Simulation summary

Calculations on Y4Zn2In5 in P2/m with DFT-r2SCAN yield a unscreened plasma energy of free electrons of 3.78 eV, a least unscreened plasma energy over polarisations of 2.76 eV, a lowest plasmon of 12.71 eV, a sunlight absorbed by an opaque piece of 41 %, a daylight through a 10 nm film of 24 % and a width of hyperbolic range of 0.00 eV.
With DFT-r2SCAN, we obtain for hexagonal AuTaS2 in P63/mmc, no. 194 a plasma frequency of 1.20 eV, a rms Fermi velocity of 3.25 ×10⁵ m/s, a resistivity times mean free path of 119 ×10⁻¹⁶ Ω m², a lowest plasma frequency of 1.16 eV, a highest plasma frequency of 1.22 eV and a resistivity times mean free path along best axis of 105 ×10⁻¹⁶ Ω m².
Calculations on rhombohedral MgGeS2 in R-3m, no. 166 with r²SCAN-L yield a volume of 18.9 Å³ per atom.
Calculations on triclinic Np2O5Cl4 in P-1, no. 2 with r²SCAN+rVV10 shifted to the HSE06 gap yield a refractive index at 589 nm (at 35° from a) of 2.01, a refractive index at 589 nm (at 13° from c) of 2.55 and a refractive index at 589 nm (at 46° from b) of 2.80.